Computed values

When B<sub>2</sub>Mo<sub>2</sub>Ta<sub>5</sub>W<sub>2</sub> (Cmmm) (spin-orbit: if heavy) is calculated with the bands' velocities (r²SCAN, with PBEsol's spin-orbit correction), the r2SCAN plasma energy including any spin-orbit correction is 5.01 eV.